DFT results

r2SCAN+rVV10 predicts that 1T-ZrS₂ has a unit-cell volume (3 atoms) of 68.52 Å³.
r²SCAN gives MgPd2Cu in Fm-3m a cell volume V (Z = 4) of 227.5 Å³.
PET-OMat-S (machine-learned potential) predicts that Y2Sc3AlN6 in C2/m has a volume of the conventional unit cell of 291.7 Å³, a number of atoms in the cell of 24 and a volume per atom of 12.16 Å³.
r2SCAN-L gives Ba₂NH in P3̄m1, trigonal a unit cell volume (Z = 1) of 91.22 Å³ and a volume per atom of 22.81 Å³.
r²SCAN predicts that LuF3 in P-3c1 has a cell volume of 262.8 Å³ and a number of formula units Z of 6.
r2SCAN+rVV10 gives Mg(OH)₂ in P31m, trigonal a volume of the unit cell of 114.2 Å³ and a number of formula units Z of 3.
r2SCAN+rVV10 gives EuBi₁₀HfGe₁₂Te₃₆ in C2, monoclinic a unit-cell volume of 4075 Å³ and a number of atoms in the cell of 120.
r²SCAN gives V₆ZnSn in I4₁/amd, tetragonal a volume of the unit cell of 473.0 Å³ and a number of formula units Z of 4.
LDA gives Co₂Ni₂GeSi₃ in Pm, monoclinic a unit cell volume of 92.67 Å³ and a number of atoms in the cell of 8.
PBEsol predicts that InAl₃As₂Sb₂ in Pm, monoclinic (remark: doubtful) has a unit cell volume of 217.5 Å³ and a number of formula units Z of 1.
r²SCAN predicts that BiAuO₂ in Immm, orthorhombic has a unit cell volume of 286.1 Å³ and a number of formula units Z of 4.
r²SCAN gives CaMg₂Bi₂ in P3̄m1, trigonal a cell volume (Z = 1) of 150.7 Å³.
r2SCANh predicts that Mg₈Hg₃SnS₁₂ in P1, triclinic has a unit cell volume of 574.8 Å³ and a number of atoms in the cell of 24.
CHGNet 0.3.0 (machine-learned potential) gives B2 IrAl in Pm3̄m, cubic a conventional cell volume of 27.45 Å³, a number of atoms in the cell of 2 and a volume per atom of 13.72 Å³.
WC gives NaYSeTe in R3m, rhombohedral a conventional cell volume (hexagonal axes) of 332.5 Å³ and a number of formula units Z of 3.
HSE06 predicts that Au₃PS₄ in I4̄2m, tetragonal has a conventional cell volume (Z = 2) of 338.6 Å³ and a volume per atom of 21.16 Å³.
r²SCAN predicts that CaThBe₂Si₂ in P3̄m1, trigonal has a cell volume (6 atoms) of 114.5 Å³ and a volume per atom of 19.09 Å³.
r²SCAN predicts that ScCu₂Zn in Fm3̄m, cubic has a volume of the unit cell (16 atoms) of 230.2 Å³.
r²SCAN predicts that ZrTi₂B₂C in Cmmm, orthorhombic has a unit-cell volume of 138.6 Å³ and a number of atoms in the cell of 12.
LDA predicts that VPtGa in F4̄3m, cubic has a cell volume V of 192.8 Å³, a number of atoms in the cell of 12 and a volume per atom of 16.07 Å³.
r2SCAN+rVV10 predicts that RaMnO₂ in Cmcm, orthorhombic has a volume of the unit cell of 527.4 Å³ and a number of formula units Z of 8.
PET-OMat-S (machine-learned potential) gives Ta₂V₂WRu in P4mm, tetragonal a unit-cell volume (6 atoms) of 92.97 Å³.
PBEsol gives cotunnite-type SnCl₂ in Pnma, orthorhombic a cell volume of 307.2 Å³ and a number of formula units Z of 4.
HISS gives La₄Zn₄Al₃In in Pm, monoclinic a cell volume V of 287.1 Å³ and a number of atoms in the cell of 12.